DFT results

Fe3Co5 in Pmm2 by MEAM (force field) → cell volume 91.46 Å³, number of formula units Z 1
Cs4I3Br in Cmmm by r2SCAN+rVV10 → cell volume 865.9 Å³, number of formula units Z 2, volume per atom 54.12 Å³